Calculated properties

At the r2SCAN+rVV10 level, ScGe₂GaTe₅ (P3m1) shows a unit cell volume (9 atoms) of 247.9 Å³ and a volume per atom of 27.54 Å³.